First-principles data

* ZrSeS in P3m1, temperature: 300: HSE06+D3 largest principal value of the lattice thermal conductivity tensor at 300 K (HSE06, phonon BTE) 13.76 W/mK, κL,avg (300 K, isotopically pure, BTE, HSE06) 10.87 W/mK, relative weight of the four-phonon channel in the scattering of phonons that carry heat, from HSE06-based Boltzmann transport at 300 K 6.0 %, phonon MFP at 50% of cumulative κL at 300 K from the HSE06 Boltzmann transport equation 58.4 nm, a-axis lattice thermal conductivity at 300 K (BTE, HSE06) 13.76 W/mK, phononic thermal conductivity κph parallel to the crystallographic b axis at 300 K from the BTE at the HSE06 level 13.76 W/mK
* K2SnTe4Zn in I-42m, no. 121, temperature: 300: DFT-HSE06 largest principal value of the lattice thermal conductivity tensor at 300 K (HSE06, phonon BTE) 1.95 W/mK, κL,avg (300 K, isotopically pure, BTE, HSE06) 1.02 W/mK, relative weight of the four-phonon channel in the scattering of phonons that carry heat, from HSE06-based Boltzmann transport at 300 K 15.0 %, phonon MFP at 50% of cumulative κL at 300 K from the HSE06 Boltzmann transport equation 11.6 nm, a-axis lattice thermal conductivity at 300 K (BTE, HSE06) 0.53 W/mK, phononic thermal conductivity κph parallel to the crystallographic b axis at 300 K from the BTE at the HSE06 level 0.53 W/mK